Computed values

Compound & Theory & Grain-boundary segregation free energy ΔG_seg [eV] & E_seg,min [eV] & Solute-induced volume change ΔV per solute atom [Å^3] \\
\hline
solid solution of iodine in copper at a temperature of 650 K & DFT-r2SCAN & -1.26 & -1.49 & 16.4 \\
cadmium in hexagonal close-packed cobalt at 400 K & DFT-r2SCAN & -0.485 & -0.607 & 8.716 \\